DFT results

We ran revPBE+D3(BJ) on a two-dimensional (2D) nanosheet of ordered SnTe0.25S0.75Se (P3m1) (1 layer) and found that its cleaving energy is 0.57 J/m2. We ran PBE+D3(BJ) on a sheet of NbSnS4 (P2/m) (1 layer) and found that its cleaving energy is 0.42 J/m2. We ran PBE+D3(BJ) on a sheet of HfZrN2I2 (R3m) (1 layer) and found that its cleaving energy is 0.36 J/m2. We ran PBE+D3(BJ) on a two-dimensional (2D) nanosheet of PtPBr (P3m1) (5 layers) and found that its cleaving energy is 0.41 J/m2. We ran PBE+D3(BJ) on a two-dimensional (2D) nanosheet of vulcanite (CuTe) (2 layers) and found that its cleaving energy is 0.58 J/m2. We ran PBE+D3(BJ) on a sheet of MoTe2 (P21/m) (2 layers) and found that its cleaving energy is 0.61 J/m2. When a two-dimensional (2D) nanosheet of CdCl2 (R-3m) (2 layers) is calculated with DFT (LDA), the cleaving energy is 0.22 J/m2. When a two-dimensional (2D) nanosheet of BiSbS3 (C2/m) (1 layer) is calculated with PBE+D3(BJ), the cleaving energy is 0.34 J/m2.